Computed values

Within r2SCAN+U, TaNiSr2O6 in I4/m is found to have a crystal density of 7.03 g/cm^3, a signed distance to the hull of all other phases (positive above) of 31 meV per atom and a total DOS at the Fermi energy of 0.09 per eV per atom. Within r2SCAN meta-GGA, MoW3O12 in P4/mmm ((110) biaxial strain, ε = -1.2%) is found to have an E_strain of 6.108 meV per atom and an average in-plane stress (σ_xx + σ_yy)/2 (tensile > 0) of -5.738 GPa. Cr2AgTe3I in Ima2 was studied in r2SCAN fit to orders, Monte Carlo, where its T_C from J_ij fitted to energies of spin configurations equals 247 K. half-Heusler NiHfSi was studied in SCAN, where its softest optical mode frequency at q = 0 (negative if unstable) equals 247.7 cm-1.